PBEsol predicts that TaGeSi (space group P3₂12) has a cell volume of 135.9 Å³ and a number of atoms in the cell of 9.

vdW-DF gives RuIr3O8 (space group Immm) a cell volume (Z = 2) of 268.4 Å³.

PBE+D3(BJ) predicts that Ag2S (space group Fm-3m) has a cell volume (12 atoms) of 230.1 Å³.

r²SCAN+SOC predicts that rock-salt InAs has a cell volume of 183.6 Å³ and a number of formula units Z of 4.

MACE-MPA-0 (machine-learned potential) predicts that AgLi₃ (space group P6₃/mmc) has a cell volume (8 atoms) of 138.6 Å³ and a volume per atom of 17.32 Å³.

LDA gives α-Cd3P2 (space group P42/nmc) a cell volume of 894.0 Å³ and a number of formula units Z of 8.

PBE+D3(BJ) predicts that Nb2S2SeTe (space group P3m1) has a cell volume (6 atoms) of 124.7 Å³ and a volume per atom of 20.78 Å³.

PET-OMat-S (machine-learned potential) predicts that CoNi₃Si₂ (space group P2₁/m) has a cell volume of 130.5 Å³ and a number of formula units Z of 2.